Calculated properties

Ti$_{2}$NBr (space group P-6m2, No. 187)
functional: PET-OMat-S (machine-learned potential)
unit cell volume (4 atoms): 54.79 Å³
volume per atom: 13.70 Å³

Na$_{4}$HF$_{3}$ (space group Pm-3m, No. 221)
functional: PET-OMAD-S (machine-learned potential)
unit cell volume: 102.0 Å³
number of atoms in the cell: 8
volume per atom: 12.75 Å³

Cr8Se13 (space group C2/m)
functional: r2SCAN
unit cell volume: 1773 Å³
number of formula units Z: 4

KTl$_{2}$AgH$_{4}$ (space group Imm2, No. 44)
functional: r2SCAN
unit cell volume (16 atoms): 302.7 Å³

PdSe2 (space group Pa-3)
functional: PBEsol
unit cell volume (12 atoms): 232.9 Å³

SrHfO$_{3}$ (space group C2/m, No. 12)
functional: SevenNet-0+D3(BJ) (machine-learned potential)
unit cell volume (Z = 4): 302.0 Å³

NiCrO$_{3}$ (space group P2$_{1}$/c, No. 14)
functional: r2SCAN+rVV10
unit cell volume: 185.2 Å³
number of atoms in the cell: 20

In$_{2}$PAs (space group Ama2, No. 40)
functional: MACE-MPA-0+D3(BJ) (machine-learned potential)
unit cell volume: 870.6 Å³
number of formula units Z: 8

MnGa2S2O2 (space group C2)
functional: r2SCAN
remark: not the ground state
unit cell volume (Z = 2): 238.7 Å³

Be2Si5H10 (space group P-1)
functional: r2SCAN
unit cell volume (68 atoms): 1190 Å³

VW$_{3}$C$_{4}$ (space group P6$_{3}$/mmc, No. 194)
functional: PBEsol
unit cell volume: 160.3 Å³
number of atoms in the cell: 16

Ta$_{6}$RhSn (space group Pm-3, No. 200)
functional: PBE
unit cell volume (Z = 1): 144.4 Å³

Hf$_{3}$PdAg$_{2}$ (space group P4/mmm, No. 123)
functional: PBEsol
unit cell volume (Z = 1): 111.4 Å³

LaCuZn$_{2}$Ge (space group Imm2, No. 44)
functional: r2SCAN
unit cell volume: 186.9 Å³
number of formula units Z: 2

TaAs (space group I4$_{1}$md, No. 109)
functional: r2SCAN+SOC
unit cell volume (Z = 4): 138.8 Å³

MgAgZn (space group Imma, No. 74)
functional: HSE06
unit cell volume (12 atoms): 214.9 Å³

WSeBr (space group F-43m, No. 216)
functional: r2SCAN
unit cell volume (48 atoms): 1073 Å³

Ge$_{3}$Sn$_{3}$N$_{8}$ (space group C2, No. 5)
functional: MACE-MPA-0 (machine-learned potential)
unit cell volume: 377.6 Å³
number of formula units Z: 2

HfTi$_{3}$O$_{8}$ (space group Cmmm, No. 65)
functional: SevenNet-l3i5 (machine-learned potential)
unit cell volume: 268.6 Å³
number of formula units Z: 2
volume per atom: 11.19 Å³

CaCuP (space group P6$_{3}$/mmc, No. 194)
functional: r2SCAN
unit cell volume: 110.2 Å³
number of atoms in the cell: 6

spinel CdGa2O4 (space group Fd-3m)
functional: PBEsol
unit cell volume (56 atoms): 644.3 Å³

Ta$_{2}$NbSnSe$_{8}$ (space group Pmm2, No. 25)
functional: r2SCAN+rVV10
unit cell volume: 283.5 Å³
number of formula units Z: 1

LuVMo$_{2}$ (space group P2/m, No. 10)
functional: PBEsol
unit cell volume: 66.12 Å³
number of atoms in the cell: 4
volume per atom: 16.53 Å³

Ag$_{3}$Mo (space group Fm-3m, No. 225)
functional: PBEsol
remark: not the ground state
unit cell volume (Z = 4): 261.7 Å³
volume per atom: 16.35 Å³